DFT results

crystal, symmetry, theory, result
NbRhRuSc, F4̄3m, SevenNet-0 (machine-learned potential), conventional cell volume 263.2 Å³; number of formula units Z 4
Ca2RuIr3Ge4, P-4m2, r²SCAN, conventional cell volume (10 atoms) 180.1 Å³
Ag₈BrIn₈Se₈Te₇, C2, HSEsol, conventional cell volume (Z = 2) 1923 Å³; volume per atom 30.05 Å³
BaLa₂S₅Zn, I4/mcm, r²SCAN+rVV10, conventional cell volume 863.3 Å³; number of formula units Z 4; volume per atom 23.98 Å³
InLa₃, Fm3̄m, GGA-PBE, conventional cell volume 527.3 Å³; number of formula units Z 4; volume per atom 32.96 Å³
Ti3S4, P63/m, r²SCAN, conventional cell volume 265.2 Å³; number of atoms in the cell 14; volume per atom 18.94 Å³
B₂C₂Ca, I4/mcm, GGA-PBEsol, conventional cell volume (Z = 4) 206.6 Å³; volume per atom 10.33 Å³
Ba₃CoCu₂La₆, P3̄1m, PET-OMat-S (machine-learned potential), conventional cell volume 468.7 Å³; number of formula units Z 1; volume per atom 39.05 Å³